{"compound": "CrAu5", "space_group": "Cmmm", "system": "-1.2% uniaxial strain along [010]", "method": "PBEsol", "net moment [μB per atom]": 0.7}
{"compound": "SbCl2F", "space_group": "No. 62", "method": "HSE06+D3", "net moment [μB per atom]": 0.0}